Simulation summary

a calculation of effective masses (r²SCAN on HSE06's structure, without spin-orbit coupling) predicts that Ga₃InAsP₃ (space group Pmm2) (remark: or more) has a m_h* along the heaviest direction of 50 m_0. r²SCAN gives Li2PdH (space group P3m1) a ΔE_f of -0.34 eV per atom. r²SCAN+rVV10 gives CuBeBr3 (space group C2/m) a net magnetic moment μ of 0.00 μB per atom. r²SCANh predicts that Be₂ZnN₂ (space group P4₂/nmc) has a ΔE_f of -0.84 eV per atom. r²SCAN predicts that AuCd-type PtMo has a lowest principal value of ρ_e-ph at 300 K from the r2SCAN functional of 13.11 uOhm cm, a r2SCAN electrical resistivity anisotropy ratio (max/min) of 2.48, an electrical resistivity due to phonon scattering at 77 K, calculated with Ziman's formula and the r2SCAN functional of 2.30 uOhm cm, a relative temperature coefficient of the electron-phonon resistivity, d(ln ρ)/dT, at 300 K of 0.37 % per K, a Drude relaxation time at 300 K (r2SCAN) of 10.1 fs and a ħω_p (r²SCAN) of 5.25 eV. GGA-PBEsol gives AlCuRh₂ (space group Pmm2) a lowest optical phonon frequency at Γ (imaginary shown as negative) of 111.6 1/cm, an electron-phonon coupling parameter of 0.250 and an electronic mean free path at T = 300 K of 10.21 nm. HSE06@PBE gives MgTe (space group P6₃/mmc) (at 2 GPa) a calculated min. direct gap of 1.331 eV. When MgTe (zincblende, F-43m) at ambient pressure is measured, the band gap is 3.4 eV (direct, low temperature). HSE gives ScBr₃ (space group P6₃/mcm) a calculated bandgap energy of 3.07 eV. Experiment gives ScBr3 (R-3) an optical gap of 3.5 eV (p to d band edge, approximate, optical absorption). HSE gives Li2MnS2 (space group P-3m1) a spin-alignment-induced bandgap narrowing in HSE06 of 0.49 eV and a HSE06 band gap E_g for ferromagnetic ordering of 3.13 eV. r²SCAN+rVV10 predicts that CaLa2GeCl4 (space group R-3m) has a calculated Kane energy parameter of the lowest vertical band-to-band transition of 1.08 eV. r²SCAN+rVV10 gives Be2B3P7O24 (space group C222) a net magnetic moment μ of 0.00 μB per atom. r²SCAN gives Ce4Ni3Pt (space group Pmm2) a calculated density of 8.91 g cm⁻³, an energy above the convex hull of competing phases of 108 meV/atom, a cohesive energy of the solid of 4.93 eV per atom and a total density of states (TDOS) at E_F of 2.06 per eV per atom. r²SCAN gives CeBa₂SbO₆ (space group C2/m) a calculated density of 6.60 g cm⁻³, an energy above the convex hull of competing phases of 7 meV/atom and a cohesive energy of the solid of 5.63 eV per atom. r²SCAN predicts that BaH₄O₆ (space group C2/c) has a V/N of 9.5 Å³/atom. PET-OMAD-S (machine-learned potential) predicts that Rh2AlZn (space group P4/mmm) has a K_0 of 191 GPa. r²SCAN+rVV10 predicts that NaTl2TaTe4 (space group I-42m) has a ΔE_f of -0.49 eV per atom. r²SCAN gives Zn₃Rh₂Sc (space group P3̄m1) a ΔE_f of -0.52 eV per atom. PBE+D3(BJ) predicts that a 2D form of skippenite (Bi₂Se₂Te) (space group R3̄m) (N = 3 layers) has an energy of cleavage of 0.43 J/m^2. at 0 K, r²SCAN predicts that AlInSe₂S (space group R3m) has a largest clamped electro-optic coefficient of 8.14 pm/V, a maximum n³r (clamped) of 104.9 pm/V and a largest clamped electro-optic figure of merit n³r/ε with ε along the field of 15.35 pm/V. GGA-PBEsol gives Mg₂CaC₃N₆ (space group C2/m) a ΔE_f of -0.77 eV per atom. PET-OMat-S (machine-learned potential) predicts that the (010) surface of NiPtSi₂ (space group Pmc2₁) (film 11.6 angstroms in thickness) has a surface energy of 1.83 J/m^2. Slack's formula on r²SCAN's elastic constants predicts that U₃BaCs₄O₁₂ (space group Im3̄) has a Slack-model lattice thermal conductivity κ_L at 300 K of 5.4 W/(m·K). GGA-PBE predicts that TaNbC2 (space group Cm) (+1% uniaxial strain along [001]) has a calculated bandgap energy of 0.00 eV. r²SCAN gives RuCuGa2 (space group P4/mmm) a calculated density of 9.42 g cm⁻³, an energy above the convex hull of competing phases of 102 meV/atom, a cohesive energy of the solid of 4.19 eV per atom and a total density of states (TDOS) at E_F of 0.29 per eV per atom.